First-principles data

AlCu4 [P213] was studied in r²SCAN, where its ħω_p equals 3.9 eV, its rms Fermi velocity equals 0.54 ×10⁶ m/s, its N_↑(E_F) + N_↓(E_F) equals 0.25 per eV per atom, its λ_ep equals 0.22, its transport electron-phonon coupling constant equals 0.23 and its phonon energy at 50% of the integrated transport EPC strength λ_tr equals 15 meV.
AlIr2TaCa [I-4m2] was studied in r²SCAN, where its ħω_p equals 3.7 eV, its rms Fermi velocity equals 0.37 ×10⁶ m/s, its N_↑(E_F) + N_↓(E_F) equals 0.75 per eV per atom, its λ_ep equals 0.50, its transport electron-phonon coupling constant equals 0.54 and its phonon energy at 50% of the integrated transport EPC strength λ_tr equals 12 meV.
Within r²SCAN, beta-WB [Cmcm] is found to have a ħω_p of 7.4 eV, an rms Fermi velocity of 0.76 ×10⁶ m/s, a N_↑(E_F) + N_↓(E_F) of 0.38 per eV per atom, a λ_ep of 0.67, a transport electron-phonon coupling constant of 0.70 and a phonon energy at 50% of the integrated transport EPC strength λ_tr of 19 meV.
Sn7La3 [Cmmm] was studied in r²SCAN, where its ħω_p equals 3.5 eV, its rms Fermi velocity equals 0.55 ×10⁶ m/s, its ω_log equals 3.7 meV, its λ-weighted rms phonon frequency √⟨ω²⟩ equals 7.7 meV, its electron-phonon coupling constant λ times mean square phonon energy equals 57 meV² and its energy below which phonons contribute 50% of the EPC constant λ equals 4.3 meV.